Computed values

Ru4ScY3 (P4/mmm)
functional: DFT (r2SCAN)
main component Vzz of the EFG tensor at Sc: 1.21 ×10²¹ V/m²
asymmetry parameter of the electric field gradient at Sc: 0.00
Sc quadrupolar coupling magnitude: 6.45 MHz
highest nuclear quadrupole resonance frequency of scandium: 1.38 MHz

NpO6Rb3Sr2 (C2/m)
functional: r2SCAN+U
main component Vzz of the EFG tensor at Sr: 8.85 ×10²¹ V/m²
asymmetry parameter of the electric field gradient at Sr: 0.07
Sr quadrupolar coupling magnitude: 65.2 MHz
highest nuclear quadrupole resonance frequency of strontium: 10.9 MHz

CSV2 (R-3m)
functional: DFT (r2SCAN)
main component Vzz of the EFG tensor at S: 3.30 ×10²¹ V/m²
asymmetry parameter of the electric field gradient at S: 0.00
S quadrupolar coupling magnitude: 5.55 MHz
highest nuclear quadrupole resonance frequency of sulfur: 2.77 MHz

Ba2PaSb3 (C2/m)
functional: r2SCAN+rVV10
main component Vzz of the EFG tensor at Pa: 1.94 ×10²¹ V/m²
asymmetry parameter of the electric field gradient at Pa: 0.39

Al2Ni8P (Immm)
functional: DFT (r2SCAN)
main component Vzz of the EFG tensor at Al: -0.74 ×10²¹ V/m²
asymmetry parameter of the electric field gradient at Al: 0.09
Al quadrupolar coupling magnitude: 2.64 MHz
highest nuclear quadrupole resonance frequency of aluminum: 0.790 MHz
main component Vzz of the EFG tensor at P: 5.42 ×10²¹ V/m²
asymmetry parameter of the electric field gradient at P: 0.15

SrYPd10 (Pmmm)
functional: DFT (r2SCAN)
main component Vzz of the EFG tensor at Sr: 4.87 ×10²¹ V/m²
asymmetry parameter of the electric field gradient at Sr: 0.14
Sr quadrupolar coupling magnitude: 35.9 MHz
highest nuclear quadrupole resonance frequency of strontium: 5.97 MHz
main component Vzz of the EFG tensor at Y: 8.77 ×10²¹ V/m²
asymmetry parameter of the electric field gradient at Y: 0.08

CoLa2Sn2 (C2/m)
functional: DFT (r2SCAN)
main component Vzz of the EFG tensor at Co: 3.46 ×10²¹ V/m²
asymmetry parameter of the electric field gradient at Co: 0.43
Co quadrupolar coupling magnitude: 35.1 MHz
highest nuclear quadrupole resonance frequency of cobalt: 7.39 MHz

AuNSc2V (P4/mmm)
functional: DFT (r2SCAN)
main component Vzz of the EFG tensor at Sc: -4.96 ×10²¹ V/m²
asymmetry parameter of the electric field gradient at Sc: 0.10
Sc quadrupolar coupling magnitude: 26.4 MHz
highest nuclear quadrupole resonance frequency of scandium: 5.65 MHz
main component Vzz of the EFG tensor at V: -9.79 ×10²¹ V/m²
asymmetry parameter of the electric field gradient at V: 0.03

NiPt5Ga2 (Pbam)
functional: DFT (r2SCAN)
main component Vzz of the EFG tensor at Ni: -2.27 ×10²¹ V/m²
asymmetry parameter of the electric field gradient at Ni: 0.94
Ni quadrupolar coupling magnitude: 8.89 MHz
highest nuclear quadrupole resonance frequency of nickel: 5.05 MHz
main component Vzz of the EFG tensor at Ga: 2.28 ×10²¹ V/m²
asymmetry parameter of the electric field gradient at Ga: 0.50

AlCOSc (R-3m)
functional: DFT (r2SCAN)
main component Vzz of the EFG tensor at O: 1.07 ×10²¹ V/m²
asymmetry parameter of the electric field gradient at O: 0.00
O quadrupolar coupling magnitude: 0.662 MHz
highest nuclear quadrupole resonance frequency of oxygen: 0.199 MHz

AgFO9W3 (Cc)
functional: DFT (r2SCAN)
main component Vzz of the EFG tensor at Ag: -9.03 ×10²¹ V/m²
asymmetry parameter of the electric field gradient at Ag: 0.06
main component Vzz of the EFG tensor at F: 11.1 ×10²¹ V/m²
asymmetry parameter of the electric field gradient at F: 0.01

C12H8O10P2W2 (P-1)
functional: r2SCAN+rVV10
main component Vzz of the EFG tensor at W: 13.3 ×10²¹ V/m²
asymmetry parameter of the electric field gradient at W: 0.16
main component Vzz of the EFG tensor at P: -7.47 ×10²¹ V/m²
asymmetry parameter of the electric field gradient at P: 0.33

AuGeSn2Te4 (P2/m)
functional: r2SCAN+rVV10
main component Vzz of the EFG tensor at Ge: -1.22 ×10²¹ V/m²
asymmetry parameter of the electric field gradient at Ge: 0.29
Ge quadrupolar coupling magnitude: 5.80 MHz
highest nuclear quadrupole resonance frequency of germanium: 0.960 MHz

AuPdTi6 (Pm-3)
functional: DFT (r2SCAN)
main component Vzz of the EFG tensor at Ti: 3.82 ×10²¹ V/m²
asymmetry parameter of the electric field gradient at Ti: 0.05
Ti quadrupolar coupling magnitude: 22.8 MHz
highest nuclear quadrupole resonance frequency of titanium: 4.89 MHz
main component Vzz of the EFG tensor at Pd: -0.14 ×10²¹ V/m²
asymmetry parameter of the electric field gradient at Pd: 0.00

La5Ru2Sn (I4/mcm)
functional: DFT (r2SCAN)
main component Vzz of the EFG tensor at Ru: -2.11 ×10²¹ V/m²
asymmetry parameter of the electric field gradient at Ru: 0.42
Ru quadrupolar coupling magnitude: 23.4 MHz
highest nuclear quadrupole resonance frequency of ruthenium: 6.80 MHz
main component Vzz of the EFG tensor at Sn: -3.42 ×10²¹ V/m²
asymmetry parameter of the electric field gradient at Sn: 0.00

Mg2O8V3 (C2/m)
functional: r2SCAN+U
main component Vzz of the EFG tensor at Mg: -0.99 ×10²¹ V/m²
asymmetry parameter of the electric field gradient at Mg: 0.46
Mg quadrupolar coupling magnitude: 4.76 MHz
highest nuclear quadrupole resonance frequency of magnesium: 1.38 MHz